Simulation summary

Task: estimate the MACE-MPA-0 (machine-learned potential) result for ordered Mg0.8Zn0.2S0.8Se0.2 in R3m, rhombohedral.
Answer: volume of the conventional unit cell (hexagonal axes, 30 atoms) 701.2 Å³

Task: estimate the MACE-MPA-0 (machine-learned potential) result for Ca2ZrHfO6 in P4mm, tetragonal.
Answer: conventional cell volume 145.0 Å³ and number of formula units Z 1

Q: What does PET-OMAD-S (machine-learned potential) give for Cu4Ag3In3Sn2 in Cm, monoclinic?
A: The volume of the conventional unit cell is 463.3 Å³ and the number of formula units Z is 2.

Task: estimate the r²SCAN result for VNbO4 in Cmmm.
Answer: cell volume V 132.2 Å³ and number of formula units Z 2